DFT results

Task: estimate the r²SCAN result for Ra3In2O5Cl2 in I4/mmm.
Answer: conventional cell volume 478.3 Å³ and number of atoms in the cell 24

Task: estimate the HSE06 result for Rb2Li2ZrSe4 in C222.
Answer: cell volume (Z = 2) 550.5 Å³

Task: estimate the r²SCAN result for YNi2Al in P6_3/mmc.
Answer: cell volume V (8 atoms) 132.1 Å³

Task: estimate the r²SCAN result for MoPd3 in R-3m.
Answer: volume of the unit cell (hexagonal axes) 179.8 Å³ and number of formula units Z 3